Compound, Space group, System, Method, Result
Ti4Sb2P, Pbam, -, DFT (r2SCAN), formation energy relative to the convex hull 99 meV per atom; atomisation energy per atom 4.64 eV per atom; DOS(E_F) 0.80 per eV per atom; bare electronic specific heat coefficient γ 13.23 mJ/(mol K²); volumetric mass density 5.80 g cm⁻³; formation enthalpy with spin-orbit coupling -0.756 eV per atom
intermetallic La5InAl5, P-6m2, -, DFT (r2SCAN), formation energy relative to the convex hull 0.0 meV per atom; atomisation energy per atom 4.16 eV per atom; DOS(E_F) 0.68 per eV per atom; bare electronic specific heat coefficient γ 17.7 mJ/(mol K²); volumetric mass density 5.36 g cm⁻³
scandium cobalt germanide (ScCoGe), -, "(10-10)-oriented film, around 11 Å in thickness, indices relative to the ordered structure's axes, outermost Sc exchanged for Y", PBEsol+DMFT, Sommerfeld coefficient γ 7.920 mJ/(mol K²)
Remeika phase Sr3Ir4Sn13, -, -, DFT (r2SCAN), formation energy relative to the convex hull 0.0 meV per atom; atomisation energy per atom 4.27 eV per atom; DOS(E_F) 0.50 per eV per atom; bare electronic specific heat coefficient γ 23.4 mJ/(mol K²); volumetric mass density 8.89 g cm⁻³; formation enthalpy with spin-orbit coupling -0.447 eV per atom